Ta₉VO₂₅ (#82), Fe replacing Ta, 8g position, fractional coordinates 0.12, 0.68, 1.0, growth environment where the defect forms most readily by r²SCAN with HSE06 band edges (remark: further charges may be stable) => formation energy with Fermi level at valence band top (charge +1) 1.90 eV, formation energy with Fermi level at valence band top (charge 0) 3.00 eV, formation energy with Fermi level at valence band top (charge -1) 4.22 eV, formation energy with Fermi level at valence band top (charge -2) 5.78 eV
Bi₄SiTe₇ (#164), Te-site vacancy, growth environment most conducive to this defect, lattice site 2c (0, 0, 0.22) by r²SCAN+rVV10 with HSE06 band edges (remark: further charges may be stable; By its imaginary polar vibration the perfect crystal would distort at 0 K, and these numbers are for the undistorted form) => formation energy with Fermi level in mid gap 1.09 eV